Simulation summary

Formula & Space group & Functional & Result \\
\hline
cubic MgCr2Te4 & Fd-3m & r²SCAN+rVV10 & Cr-site μ_spin magnitude (incl. SOC) 3.17 μ_B; net spin magnetisation including spin-orbit coupling 6.02 μB per formula unit \\
monoclinic Cs3US4 & P2/c & r²SCAN+rVV10 & U-site μ_spin magnitude (incl. SOC) 1.08 μ_B \\